CsNaCdTe2 (I-4m2) by r²SCAN => density 4.721 g/cm^3, avg. NN distance rNN 3.186 Å, unit-cell parameter a 4.816 Å, c lattice constant 15.88 Å, average of the 4 shortest interatomic distances from the Te site 2.964 Å
Li1 Na3 Se2 (P-4m2) by r2SCAN shifted to the HSE06 gap => photon energy hν at the 1 per micron onset of direct absorption 3.22 eV, calculated offset of the absorption onset above the band gap 0.01 eV, photon energy hν at the 10 per micron onset of direct absorption 4.03 eV, α_dir(589 nm) 0.00 per μm, ideal solar conversion efficiency of a 0.5 micron thick PV cell without phonon-assisted absorption 2.6 %
VMnAs2 (Pnnm) by r²SCAN (remark: metallic, and in good metals electrons carry most of the heat) => B/G 1.31, longitudinal sound velocity 5.08 km/s, transverse sound velocity 3.13 km/s, average speed of sound 3.45 km/s, Debye temperature θD 400 K, amorphous limit of the lattice thermal conductivity 0.96 W m-1 K-1
Ca1 Cu1 Mg3 (Cmmm) by r²SCAN => modulus of the copper nuclear quadrupole coupling e²Qq/h 6.65 MHz, highest ν_NQR(Cu) 3.75 MHz
sodium oxide (111) [Fm-3m] with a barium carbonate (100) [Pnma] overlayer by r2SCAN+rVV10 => work of separation W_sep 0.340 J/m², closest atomic contact across the interface 2.32 Å, dipole-induced potential shift at the interface 0.429 eV
Ga4 Mg1 Yb1 (P-6m2) by r²SCAN => formation energy from the elements -0.45 eV/atom
C11H12N2S (P-1) by r2SCAN+rVV10 => formation energy from the elements -0.05 eV/atom
Ag1 As4 Pd3 Sr2 (P-4m2) by r²SCAN => modulus of elasticity in shear 32.2 GPa, modulus of elasticity 86.3 GPa, transverse contraction ratio 0.34, density 7.32 g/cm^3, bulk modulus (K) 89.0 GPa, universal anisotropic index 0.25
cubic antiperovskite Mg3AsN by AFQMC on cohesion (with the RPA's size correction) => AFQMC atomization energy per atom 3.411 eV/atom, fraction of the cohesive energy due to electron correlation 45 %
Cr1 Nb3 O24 P6 (R3) by r2SCAN+U => number of electrons in occupied 3d states per Cr atom 4.0, occupied Cr 3d band center relative to the valence band maximum -1.97 eV, number of electrons in occupied 4d states per Nb atom 2.5, occupied Nb 4d band center relative to the valence band maximum -5.41 eV, number of electrons in occupied 3p states per P atom 1.0, occupied P 3p band center relative to the valence band maximum -5.92 eV
Ba1 N2 O2 Si2 (Pbcn) by r2SCAN+rVV10 => density 4.59 g/cm^3, signed distance to the hull of all other phases (positive above) -8 meV atom⁻¹, atomization energy per atom 6.23 eV/atom
Ge1 S2 Si1 Y4 (I-4m2) by PBEsol => minimum optical phonon frequency ω_min at the Γ point (imaginary modes negative) 98.21 cm^-1, phonon resistivity ρph perpendicular to c at T = 300 K 33.55 micro-ohm cm, 300 K lattice-scattering resistivity along c 33.40 micro-ohm cm, λ 0.156, electron mean free path at 300 K 13.59 nm